First-principles data

Crystal & Space group & Case & Method & Remark & Result \\
\hline
BaSrO2 & P-6m2 & 3 + 3 superlattice & GGA-PBEsol & - & calculated bandgap energy 2.56 eV \\
SrZn2Ga2 & I4/mmm & - & r²SCAN & - & ε_2^inter(3 eV) 14; ε_2^inter(5 eV) 4.9 \\
La2CrAl3 & R-3m & - & r²SCAN & - & Cr quadrupolar coupling magnitude 2.49 MHz; highest nuclear quadrupole resonance frequency of chromium 1.24 MHz; principal EFG component V_zz at the Al site 1.63 ×10²¹ V/m²; aluminum electric field gradient (EFG) asymmetry parameter 0.89; Al quadrupolar coupling magnitude 5.80 MHz; highest nuclear quadrupole resonance frequency of aluminum 1.56 MHz \\
Ta3Se & Pm-3n & - & LDA & - & mean atomic volume 16.4 Å³ per atom \\
TiNb3O6 & R-3 & niobium vacancy, optimal growth conditions for forming the defect & r2SCAN with HSE06 band edges & further charges may be stable & formation energy with the Fermi level at midgap 2.93 eV \\
Mn2(BO3)F & Pnma & - & r2SCAN+U & - & hull distance 0.0 meV per atom; density ρ 4.04 g/cc \\
LaNiCuGe2 & P4/nmm & - & r²SCAN & - & ε_2^inter(0.5 eV) 42; ε_2^inter(0.75 eV) 34; ε_2^inter(1 eV) 22; ε_2^inter(1.25 eV) 15; ε_2^inter(1.5 eV) 14; ε_2^inter(2 eV) 11 \\
rhombohedral GeTe(11-20) deposited on cubic C(110) & - & - & r2SCAN+rVV10 & - & shortest nearest-neighbour distance across the interface 2.05 Å \\